{"compound": "ZnZrF6", "space_group": "R-3", "method": "r2SCAN", "ω_max [cm⁻¹]": 648, "phonon band center [cm⁻¹]": 264, "Θ_D from the first moment of the phonon DOS [K]": 506, "largest phonon band gap [cm⁻¹]": 130, "phonon zero-point energy E_ZP [meV per atom]": 49.0, "specific heat c_v at 298 K [J/(g K)]": 0.627}
{"compound": "tetragonal Ba2Ca2As2O", "space_group": "No. 139", "method": "r²SCAN+rVV10", "ω_max [cm⁻¹]": 412, "zone-center wavenumber ν_LO of the highest longitudinal mode [cm⁻¹]": 375, "phonon band center [cm⁻¹]": 160, "Θ_D from the first moment of the phonon DOS [K]": 307, "largest phonon band gap [cm⁻¹]": 0, "phonon zero-point energy E_ZP [meV per atom]": 29.7}
{"compound": "antiperovskite Ba3SnO", "space_group": "No. 221", "method": "r²SCAN+rVV10", "remark": "has imaginary modes; may be too low, without LO-TO splitting", "ω_max [cm⁻¹]": 305}
{"compound": "NaFe2(HPO4)(PO4)", "space_group": "P-1", "method": "r²SCAN+U", "ω_max [cm⁻¹]": 3045, "zone-center wavenumber ν_LO of the highest longitudinal mode [cm⁻¹]": 3045, "phonon band center [cm⁻¹]": 531, "Θ_D from the first moment of the phonon DOS [K]": 1019, "largest phonon band gap [cm⁻¹]": 1589, "phonon zero-point energy E_ZP [meV per atom]": 98.8}